Calculated properties

Calculations on Hf2SnSrO6 (space group Pmm2) with MACE-MPA-0 (machine-learned potential) yield a unit cell volume (Z = 1) of 144.9 Å³.
With r²SCAN+rVV10, we obtain for CdNa2OF2 (space group I4/mmm) a cell volume (12 atoms) of 148.0 Å³.